DFT results

1. BaGa2O4 (Cmc21, #36): DFT-HSE06 calculated band gap 4.93 eV
2. MgLaNi2Si2 (P-3m1, #164): DFT-PBEsol calculated band gap 0.00 eV
3. SrCuZn(PO4)2 (P-1): DFT-r2SCAN calculated band gap 1.64 eV
4. MnRhO2(SeO3) (P1, #1): r2SCAN+U+rVV10 calculated band gap 0.00 eV